{"formula": "GePo", "sg": "P2_13", "case": "carriers: holes", "xc": "HSE06 with spin-orbit coupling where it matters, at 300 K", "HSE06 hole DOS mass [m0]": 0.71}
{"formula": "Sn3S4", "sg": "C2/m", "xc": "HSE06 with spin-orbit coupling where it matters, at 300 K", "HSE06 hole DOS mass [m0]": 0.54, "electron density-of-states effective mass (HSE06) [m0]": 0.34}